Calculated properties

## NiIr6Ga5 in Immm
r²SCAN results
volume of the conventional unit cell (Z = 2): 326.6 Å³

## tetragonal Fe6NiPdPt4 in #139
HSE06 results
volume of the conventional unit cell (Z = 2): 332.2 Å³

## Ag3Sb in Pm-3m
optB88-vdW results
volume of the conventional unit cell: 80.01 Å³
number of atoms in the cell: 4

## monoclinic CsHMoO9Sb2 in #14
PBEsol results
volume of the conventional unit cell: 907.7 Å³
number of formula units Z: 4

## triclinic F6Rb3Zn in #2
HSE06 results
volume of the conventional unit cell (10 atoms): 187.7 Å³

## C2N2H5Cl in Cmc21
rVV10 results
volume of the conventional unit cell (Z = 4): 432.2 Å³

## TiZrMo2Si2 in I4mm
PBEsol results
volume of the conventional unit cell: 192.2 Å³
number of formula units Z: 2
volume per atom: 16.01 Å³

## tetragonal MoO4Zn in #109
r²SCAN results
volume of the conventional unit cell: 266.6 Å³
number of atoms in the cell: 24

## cubic Mn2O7Tb2 in #227
PBE+U results
volume of the conventional unit cell (Z = 8): 1017 Å³

## trigonal KNaO4S in #156
r²SCAN results
volume of the conventional unit cell: 193.2 Å³
number of formula units Z: 2
volume per atom: 13.80 Å³

## trigonal GeMgO6Te in #149
PBEsol results
volume of the conventional unit cell (9 atoms): 98.01 Å³

## rock-salt InN in Fm-3m
PBE+D4 results
volume of the conventional unit cell: 103.0 Å³
number of formula units Z: 4

## orthorhombic CdO4SiZn in #74
r²SCAN results
volume of the conventional unit cell (28 atoms): 302.2 Å³

## tetragonal Cl4KRbRuS2 in #119
r2SCAN+D3(BJ) results
volume of the conventional unit cell (Z = 2): 448.3 Å³

## Sc5Bi in Cmmm
PET-MAD-S 1.6 (machine-learned potential) results
volume of the conventional unit cell: 290.9 Å³
number of formula units Z: 2

## tetragonal SSeZn2 in #115
Stillinger-Weber (force field) results
volume of the conventional unit cell (4 atoms): 85.91 Å³

## tetragonal CuTl5 in #123
r²SCAN results
volume of the conventional unit cell (Z = 1): 158.0 Å³

## 2H-CuGaO2 in #194
PBEsol results
volume of the conventional unit cell (8 atoms): 87.53 Å³

## monoclinic LiO6RuScTi in #4
r²SCAN results
volume of the conventional unit cell (Z = 2): 203.2 Å³

## ZrWC2 in P4/mmm
PET-OMat-S (machine-learned potential) results
volume of the conventional unit cell: 46.26 Å³
number of formula units Z: 1

## tetragonal BaCaIrLa2 in #123
r²SCAN results
volume of the conventional unit cell (5 atoms): 193.1 Å³
volume per atom: 38.62 Å³

## orthorhombic Al12Hf3Zr in #38
PBEsol results
remark: doubtful: it relaxed to a cell whose proportions differ from the given one's by over 8%
volume of the conventional unit cell (32 atoms): 540.8 Å³
volume per atom: 16.90 Å³

## tetragonal CdRh4Te2Zn in #139
r²SCAN results
volume of the conventional unit cell (16 atoms): 322.2 Å³
volume per atom: 20.14 Å³

## Ba3SbAs in P21/c
r2SCAN+rVV10 results
volume of the conventional unit cell: 815.2 Å³
number of atoms in the cell: 20